## Al4P2AsSb (space group I-42m)
r2SCAN results
cell volume V: 369.9 Å³
number of formula units Z: 2

## hexagonal ZrO (space group P-62m)
r2SCAN results
unit cell volume (6 atoms): 77.22 Å³

## AuHgPb (space group F-43m)
r2SCAN results
unit cell volume (Z = 4): 312.8 Å³

## C6H4IN3 (space group Fdd2)
rVV10 results
cell volume V (224 atoms): 2899 Å³
volume per atom: 12.94 Å³

## α-carbon monoxide (space group P2_13)
rev-vdW-DF2 results
unit cell volume (Z = 4): 168.5 Å³

## Bi2TeS2 (space group Pnma)
r2SCAN results
unit cell volume (Z = 4): 637.4 Å³
volume per atom: 31.87 Å³

## Zr2AlSi (space group Amm2)
r²SCAN+rVV10 results
unit cell volume: 149.4 Å³
number of atoms in the cell: 8

## Cu2CaSiTe4 (space group Fmm2)
PBEsol results
unit-cell volume: 918.9 Å³
number of formula units Z: 4

## NbAs (niobium arsenide) (space group Fm-3m)
WC results
unit-cell volume: 145.2 Å³
number of atoms in the cell: 8
volume per atom: 18.15 Å³

## BeZn2Te3 (space group P3m1)
r2SCAN results
conventional cell volume (6 atoms): 159.6 Å³
volume per atom: 26.60 Å³

## Sn2GeRuS4 (space group Cc)
r2SCAN results
unit cell volume: 702.7 Å³
number of formula units Z: 4

## Pd3AuSn6 (space group R-3m)
PET-OMAD-S (machine-learned potential) results
cell volume V (hexagonal axes): 651.7 Å³
number of formula units Z: 3

## Cs12Mg11OsCl36 (space group P-31m)
r²SCAN+rVV10 results
cell volume: 1629 Å³
number of formula units Z: 1
volume per atom: 27.15 Å³

## ScRu2BP (space group Cmcm)
HSE06 results
cell volume V: 278.9 Å³
number of formula units Z: 4

## AgIn2 (space group Fm-3m)
PBEsol results
unit cell volume: 283.1 Å³
number of formula units Z: 4

## VRuNiPt (space group Pmmm)
PBEsol results
unit cell volume: 51.18 Å³
number of atoms in the cell: 4

## CoAlB3O7(OH) (space group P-43m)
r2SCAN results
unit cell volume: 397.6 Å³
number of formula units Z: 4
volume per atom: 7.100 Å³

## RbAlTiO4 (space group I-4)
r2SCAN results
cell volume (Z = 2): 258.6 Å³

## LaY2Ga6 (space group R-3m)
r2SCAN results
cell volume (hexagonal axes, 27 atoms): 590.7 Å³

## ZnFe3O2(PO4)2 (space group P2_1/c)
r²SCAN+U results
volume of the conventional unit cell: 354.9 Å³
number of atoms in the cell: 32

## zinc-blende gallium(III) arsenide
r2SCAN results
cell volume: 181.8 Å³
number of atoms in the cell: 8

## Hg4ZnS5 (space group R3m)
PBEsol results
unit-cell volume (hexagonal axes): 722.0 Å³
number of atoms in the cell: 30

## WMoCo2 (space group Cmmm)
PBEsol results
unit cell volume: 100.6 Å³
number of formula units Z: 2

## Li4RhF7 (space group F-43m)
r2SCAN results
conventional cell volume (Z = 4): 576.5 Å³
volume per atom: 12.01 Å³